Simulation summary

According to r²SCAN, SrAu2(SO4)4 (C2/c) (remark: without LO-TO splitting) has a maximum zone-center phonon frequency (no LO-TO splitting) of 1374 1/cm.
At the r²SCAN level, TaAsTe (Immm) shows an elastic constant C44 of 54.5 GPa, an elastic constant C55 of 88.5 GPa and an elastic constant C66 of 60.1 GPa.
According to r²SCAN+U, CsMo(SO4)2 (P-3) has a CBM effective mass of 8.10 m_e.
At the r²SCAN level, CaV2As2 (I4/mmm) shows a formation energy of -0.80 eV/atom.
At the r²SCAN level, the La4BiO4I(311) surface (Cmmm) shows a surface ionization potential of 3.30 eV.
At the r²SCAN+U level, HfVO4 (C2/m) (remark: without LO-TO splitting) shows a maximum zone-center phonon frequency (no LO-TO splitting) of 900 1/cm.
According to r²SCAN+rVV10 with HSE06 band edges, F on Te's site in Sn2TeS3 (C2/m) (in the growth that favours it most) (remark: further charges may be stable) has a charge-state +1 formation energy (EF at the VB maximum) of -0.52 eV and a charge-state 0 formation energy (EF at the VB maximum) of 0.51 eV.
According to r²SCAN+rVV10, fcc Co(111) grown on fcc Ni(111) has a work of interfacial separation of 5.14 J m-2, a minimum interfacial distance of 2.46 Å and a work function of Co minus that of Ni of 0.268 eV.
According to r²SCAN with spin-orbit coupling, Sr4HfO6 (R-3c) has a spin splitting at the top of the valence band with the r2SCAN meta-GGA of 0.000 meV, a linear spin-splitting coefficient at the valence band maximum (r2SCAN) of 0.00 eV Å, a relative weight of the Rashba component in the r2SCAN valence-band-edge spin texture of 0.00 %, a spin splitting at the bottom of the conduction band with the r2SCAN meta-GGA of 0.000 meV and a r2SCAN k-linear spin-splitting coefficient at the CBM of 0.00 eV Å.
At the r²SCAN level, Ti2AgGa3 (Imm2) shows a formation energy of -0.30 eV/atom.
According to AFQMC on cohesion (with the RPA's size correction), LiAl(SeO4)2 (P-4) has an E_coh (AFQMC) of 4.16 eV/atom and a relative correlation contribution to the cohesive energy of 50 %.
According to r²SCAN, Pd3Si (Pnma) (at 600 K) has a median mean free path Λ of thermal energy carriers of 5.1 nm, a median vg (heat carriers) of 2.0 km s⁻¹ and a median lifetime of the phonons responsible for heat conduction of 2.4 ps.